With DD-RSH-CAM, we obtain for Br on Se's site in Ag3AuSe2 (I4132) a transition level ε(+/0) measured from the VBM of 0.94 eV and a donor ionization energy (+/0) of 0.00 eV.